Calculated properties

Formula  Symmetry  Method  Result
Ga2PtSiS6  P-1  HSE06+D3  magnetic moment per formula unit 0.00 μB
LaBaHOF2  R-3m  r2SCAN+rVV10  net magnetic moment 0.00 μB per formula unit